DFT results

Calculations on Co1 Ru1 Se2 (space group P-4m2, No. 115) with r2SCAN+rVV10 yield a wavelength of the dip in reflectivity of 400 nm and a reflectivity at the dip of 37 %. With PBEsol, we obtain for a neutral vanadium monovacancy (v_V) (site 4 of 7) in Pd3 V13 (space group Amm2, No. 38) (supercell of 32 atoms) a mean density of states in a window of roughly ±0.4 eV centred on E_F of 1.095 states/eV per atom. Calculations on holes in Sr2ZnAs2 (space group Cmc21) with r2SCAN + spin-orbit coupling (remark: The undoped crystal's own electrons and holes change the coefficient by 10 μV/K or more up to 10¹⁸ per cm³ at 900 K, and the second set's often at heavier doping and lower temperature too. Those values hang on the gap, and on giving electrons and holes the same relaxation time. r2SCAN usually makes a gap too narrow. HSE06 gives these bands a gap of 1.12 eV) yield a peak τ-scaled power factor σS²/τ at 300 K under the constraint abs(S) ≥ 100 μV K⁻¹ of 3.4 ×10¹⁰ W/(m K² s). With r2SCAN, we obtain for the (11-2) surface of Ca2 O5 Te1 (space group C2/c, No. 15) (O termination above 2 O) a displacement of surface oxygen atoms away from the middle of the slab of -0.07 Å.